First-principles data

Task: estimate the r2SCAN+rVV10 with HSE06 band edges result for the KLuS$_{2}$(10-14) (R-3m)/GaAs(110) (F-43m) heterointerface.
Answer: barrier height for holes going from the film to the substrate -1.47 eV and barrier height for electrons going from the substrate to the film 0.51 eV

Q: What does r2SCAN+U+rVV10 shifted to the HSE06 gap give for Ti$_{3}$SBr$_{4}$Cl$_{3}$ [P3]?
A: The computed onset–gap separation (E$_{onset}$ − E$_{gap}$) is 0.04 eV, the energy at which direct absorption first reaches 10 per micrometre is 2.54 eV, the coefficient of direct absorption for 589 nm light is 0.00 per μm and the η$_{max}$ of an ideal 0.5 μm thick solar cell (direct transitions only) is 12.8 %.

Task: estimate the HSE06 + spin-orbit coupling result for hole transport in kesterite-type ZnAg$_{2}$GeSe$_{4}$.
Answer: maximum S²σ/τ at room temperature 9.4 ×10¹⁰ W/(m K² s), maximum S²σ/τ at 600 K 28 ×10¹⁰ W/(m K² s) and maximum S²σ/τ at 900 K 43 ×10¹⁰ W/(m K² s)

Task: estimate the HSE06 + spin-orbit coupling result for a Ga$_{0.125}$Al$_{0.875}$Sb/Ga$_{0.8125}$In$_{0.1875}$Sb heterostructure, (001) orientation, at the in-plane lattice constant of GaSb.
Answer: barrier height for electrons going from the first layer to the second layer -0.518 eV, barrier height for holes going from the first layer to the second layer -0.451 eV, computed energy gap of the first layer 1.394 eV and computed energy gap of the second layer 0.425 eV

Task: estimate the r²SCAN result for SnPd$_{4}$La$_{2}$Sb$_{3}$ [P-4m2].
Answer: lightness in the CIE L*a*b* color space 75, a* 0.00, CIELAB b* (+ yellow, − blue) 6 and C* value in CIELAB color space 6

Q: What does r²SCAN give for Zr2AgC [Cmcm]?
A: The principal EFG component V$_{zz}$ at the Ag site is 6.04 ×10²¹ V/m², the asymmetry parameter η of the Ag EFG tensor is 0.47, the principal EFG component V$_{zz}$ at the C site is 0.58 ×10²¹ V/m² and the asymmetry parameter η of the C EFG tensor is 0.28.

Q: What does r²SCAN give for a (13-1) slab of TaTiLuO$_{6}$ [P2$_{1}$/c]?
A: The surface energy γ is 1.23 J m-2.

Task: estimate the r²SCAN result for Al$_{6}$ZnCu$_{10}$ [P-31m].
Answer: average volume of copper atoms by Bader partitioning 15.7 Å³, average volume of zinc atoms by Bader partitioning 16.6 Å³ and average volume of aluminum atoms by Bader partitioning 7.8 Å³

Q: What does HSE give for W$_{3}$Te$_{4}$Se$_{2}$ [P3m1]?
A: The high-frequency dielectric constant ε$_{∞}$ is 12.5, the optical index n is 3.54, the n$_{max}$ − n$_{min}$ is 1.478, the reflectivity below the band gap is 0.313 and the electronic polarizability volume is 42.0 Å³ per formula unit.

Task: estimate the r²SCAN result for a random solid solution of La$_{0.25}$V$_{0.75}$Pd$_{3}$ [Pm-3m].
Answer: ΔH$_{mix}$ 29.0 meV atom⁻¹, regular-solution coefficient of the mixing energy 0.619 eV per shared site, D$_{calc}$ 10.42 g/cm3 and volume in excess of the Vegard's law prediction 0.8 %

Task: estimate the r²SCAN result for SnAu$_{3}$Ca$_{2}$ [Pmm2].
Answer: λ at the reflectance dip 530 nm and reflectance at the dip 47 %

Task: estimate the r²SCAN result for LaCuO3 [Ama2].
Answer: shear modulus of elasticity 55.1 GPa, Young's modulus 144 GPa, Poisson ratio 0.31, D$_{calc}$ 5.98 g/cm3, B 123 GPa and universal anisotropy 0.55

Task: estimate the r²SCAN result for silicon(IV) sulfide [Pna2$_{1}$] (evaluated at temperature T = 300 K).
Answer: phonon frequency below which 50% of the heat is carried 61 cm-1 and phonon frequency below which 90% of the heat is carried 198 cm-1

Q: What does r2SCAN+rVV10 give for CdCl2-type NiCl2 [R-3m]?
A: The cell length a is 3.449 Å and the unit-cell parameter c is 17.140 Å.
As measured, NiCl2 (R-3m) has a = 3.478, c = 17.41 Å.

Task: estimate the HSE result for Ga$_{4}$CdSb$_{4}$Se [Cm].
Answer: computed largest eigenvalue gap in the neighborhood of the Fermi level 0.717 eV and computed E$_{LUMO}$ − E$_{HOMO}$ 0.717 eV

Q: What does r2SCAN+rVV10 give for PaS$_{4}$I [P2$_{1}$/m]?
A: The nearest-neighbour S–S distance is 2.08 Å, the Pa–S nearest-neighbor distance is 2.71 Å and the Pa–I nearest-neighbor distance is 2.99 Å.

Q: What does PET-MAD-S 1.6+D3(BJ) (machine-learned potential) give for ZnCdSn2As3Sb [P1]?
A: The alloy formation enthalpy from the C2 parent compounds Cd$_{2}$Sn$_{2}$As$_{3}$Sb and Zn$_{2}$Sn$_{2}$As$_{3}$Sb is 5.798 meV atom⁻¹.

Task: estimate the r²SCAN result for Mn$_{2}$Sc [Cmcm].
Answer: bandwidth of the spin-wave dispersion 522 meV

Task: estimate the TPSSh result for CuLaO$_{2}$ [P6$_{3}$/mmc].
Answer: computed E$_{g}$ (direct) 3.471 eV

Q: What does HSE give for the $\mathrm{Li_{Be}}$ defect in wurtzite beryllium telluride?
A: The (1-/0) thermodynamic transition level above the valence band edge is 0.12 eV and the (1-/0) thermodynamic transition level below the conduction band edge is 2.80 eV.

Q: What does HSE give for PuK$_{3}$O$_{4}$ [Cmmm]?
A: The computed bandgap is 3.12 eV.

Task: estimate the MACE-MPA-0 (machine-learned potential) result for Ni$_{9}$ScY$_{2}$ [R-3m] (external pressure of 3 GPa).
Answer: cell volume per atom 13.9 Å^3/atom

Task: estimate the PET-OMAD-S (machine-learned potential) result for a (110) slab of Au$_{2}$CuTe$_{4}$ [C2/m] (7.9 Å thick film).
Answer: surface energy γ 0.44 J m-2

Task: estimate the r2SCAN+rVV10 result for I41/amd Sn(100) on Fd-3m PrMg2(110).
Answer: work of separation 2.16 J m-2, shortest interfacial contact distance 2.92 Å and work function of the film minus that of the substrate 0.756 eV